- Rb₂WO₄ (dirubidium tungstate) (C2/m), (111̄) surface: r2SCAN+rVV10 surface energy 0.3 J/m²
- ZrSn₂F₈ (C2/m), (001)-plane biaxial strain: +2.4%: HSE06+BSE binding energy of the lowest direct exciton 0.978 eV, energy of the lowest bright exciton 4.424 eV, refractive index at 589 nm with excitons 1.888
- TiFeF₆ (Immm): r2SCAN+U net moment 0.0 μB per atom
- In₂MnTeO₈ (Cmmm): r2SCAN+U distance to the next valence band of its spin 0.22 eV
- Y4ScSe5 (I4/m): DFT-r2SCAN absorption of a small sphere in water (400 to 700 nm) 51 μm²/μm³, absorption of a small sphere in water (700 to 1350 nm) 6.1 μm²/μm³
- PbICl (lead chloroiodide) (Pnma): r2SCAN shifted to the HSE06 gap + SOC refractive index at long wavelengths 2.65, electronic permittivity 7.04, refractive index at 589 nm 2.97, birefringence at long wavelengths 0.124, birefringence at 589 nm 0.159, Abbe number 5.2
- double perovskite Ba2ScTaO6 (Fm-3m), Ba vacancy, in the growth that favours it most: r2SCAN with HSE06 band edges (remark: further charges may be stable) formation energy with Fermi level in mid gap 0.43 eV
- TiCoPtIn (F-43m): DFT-r2SCAN permittivity at 633 nm (ε1) 16, permittivity at 633 nm (ε2) 25
- cubic ScF₃(110)/cubic ZnAl₂S₄(110) heterojunction: r2SCAN+rVV10 with HSE06 band edges valence offset (film less substrate) -4.83 eV, conduction offset (film less substrate) 0.547 eV
- AlNbTi (Pnma): DFT-r2SCAN field gradient Vzz (Ti) -2.22 ×10²¹ V/m², field gradient's asymmetry (Ti) 0.13, quadrupole coupling size (Ti) 13.2 MHz, highest NQR line (Ti) 2.83 MHz, field gradient Vzz (Nb) 1.58 ×10²¹ V/m², field gradient's asymmetry (Nb) 0.40
- AlIn₆P₇ (I4̄m2): PET-MAD-S 1.6 (machine-learned potential) shear modulus (Hill average) 32.15 GPa, Young's modulus (Hill average) 83.07 GPa, elastic constant C11 116.8 GPa, elastic constant C12 29.54 GPa, elastic constant C13 52.97 GPa, elastic constant C33 94.14 GPa
- CaCoNiGe2 (I-4m2): r2SCAN+rVV10 (remark: doubtful: it includes the strain energy of another functional's geometry) energy of formation -0.5 eV per atom